DFT results

r2SCAN+rVV10 predicts that CrSeS (C2/m) has a unit cell volume (Z = 4) of 228.6 Å³ and a volume per atom of 19.05 Å³.
r²SCAN predicts that lithium beryllium phosphate (LiBePO$_4$) (R3) has a cell volume V (hexagonal axes, Z = 18) of 1223 Å³.
r²SCAN gives ordered Mg$_{0.5}$Hg$_{0.5}$GeP$_2$ (I$\bar{4}$) a cell volume (16 atoms) of 354.9 Å³.
r²SCAN predicts that SrKCl$_3$ (Pnma) has a cell volume (20 atoms) of 634.8 Å³.
MACE-MPA-0+D3(BJ) (machine-learned potential) gives BiBaO$_2$Br (I4mm) a cell volume (Z = 2) of 227.6 Å³.
r²SCAN predicts that TbAl₂Ge₂ (P-3m1, no. 164) has a unit-cell volume of 103.7 Å³ and a number of formula units Z of 1.
r2SCAN+D3(BJ) predicts that C$_3$H$_6$O (P2$_1$/c) has a volume of the unit cell (40 atoms) of 326.9 Å³.
r²SCAN predicts that ordered HgS$_{0.25}$Se$_{0.5}$Te$_{0.25}$ (R3m) has a unit cell volume (hexagonal axes) of 721.6 Å³ and a number of atoms in the cell of 24.
PBEsol predicts that Cu$_{11}$Rh (C2/m) has a unit cell volume (24 atoms) of 277.1 Å³ and a volume per atom of 11.55 Å³.
r²SCAN predicts that CrCa$_3$N$_3$ (Cmcm) has a unit-cell volume (28 atoms) of 431.8 Å³.
r2SCAN+rVV10 gives RbAu3S2 (P-3m1) a conventional cell volume (Z = 1) of 158.3 Å³ and a volume per atom of 26.39 Å³.
PBEsol predicts that pyrochlore gadolinium stannate has a unit cell volume of 1145 Å³ and a number of atoms in the cell of 88.
r²SCAN predicts that inverse perovskite InLu$_3$N has a unit-cell volume of 101.0 Å³, a number of atoms in the cell of 5 and a volume per atom of 20.19 Å³.
r²SCAN gives AuCu3-type Pd$_3$Pu a unit-cell volume (Z = 1) of 70.80 Å³.
WC predicts that zinc blende Si$_{0.5}$Sn$_{0.5}$ has a unit cell volume of 215.4 Å³ and a number of atoms in the cell of 8.
r2SCAN+rVV10 predicts that SrGe$_6$ (R$\bar{3}$m) has a volume of the conventional unit cell (hexagonal axes, Z = 3) of 500.2 Å³.